Calculated properties

r2SCAN+U run on MnAs₂O₄ (P4₂/mbc) finished: crystal density = 4.20 g/cm3
r²SCAN run on SnBiAgSe₃ (C2/m) finished: crystal density = 7.20 g/cm3, E_compound − E_competing phases = 30 meV/atom, cohesive energy = 3.01 eV atom⁻¹
r²SCAN run on GaIrSc (Pnma) finished: crystal density = 10.02 g/cm3, cohesive energy = 5.60 eV atom⁻¹, density of states at the Fermi energy = 0.50 per eV per atom
GGA-PBE run on BaIr4B4 (P42/n) finished: crystal density = 12.89 g/cm3, E_compound − E_competing phases = -12 meV/atom, cohesive energy = 6.64 eV atom⁻¹, density of states at the Fermi energy = 0.52 per eV per atom